Calculations on Pt₅Ru (space group C2/m) with r2SCAN meta-GGA yield a unit-cell volume (Z = 2) of 179.8 Å³.
Calculations on MgPt5As (space group P4/mmm) with r2SCAN meta-GGA yield a volume of the conventional unit cell (Z = 1) of 111.1 Å³.
Calculations on CuAg₂Pd₅ (space group I4/mmm) with DFT (PBEsol) yield a conventional cell volume (Z = 2) of 234.9 Å³.
With SevenNet-l3i5+D3(BJ) (machine-learned potential), we obtain for SnZrBa₂O₆ (space group P4/mmm) a unit-cell volume (Z = 1) of 147.9 Å³.
Calculations on SBr (space group Aea2) with DFT-LDA (remark: doubtful: it relaxed to a cell whose proportions differ from the given one's by over 8%) yield a cell volume of 390.5 Å³ and a number of atoms in the cell of 16.
Calculations on indium(II) selenide (InSe) (space group Pnnm) with r2SCAN meta-GGA yield a conventional cell volume of 221.8 Å³ and a number of formula units Z of 4.
Calculations on CrBiSe₂ (space group R-3m) with r2SCAN+rVV10 yield a cell volume V (hexagonal axes) of 292.4 Å³ and a number of atoms in the cell of 12.
With DFT (PBEsol), we obtain for cadmium diarsenide (CdAs₂) (space group Pna2₁) a cell volume (Z = 4) of 324.3 Å³.